First-principles data

| crystal | symmetry | case | theory | result |
|---|---|---|---|---|
| HfBC | P6_3/mmc, hexagonal | - | r²SCAN+D3(BJ)-ATM | resistivity times mean free path, ρλ (along c) 6.301 10⁻¹⁶ Ω m² |
| InSr3O | Pm-3m, cubic | (001)-plane biaxial strain: -2% | DFT (r2SCAN) | resistivity times mean free path, ρλ (along c) 36.26 10⁻¹⁶ Ω m²; mean in-plane stress, positive in tension -1.002 GPa |
| Sn2Ir2Mg | P-3m1, trigonal | - | SOGGA11 | resistivity times mean free path, ρλ (along c) 19.56 10⁻¹⁶ Ω m² |
| AlB2-type MgB2 | P6/mmm | - | DFT (LDA) | resistivity times mean free path, ρλ (along c) 10.25 10⁻¹⁶ Ω m² |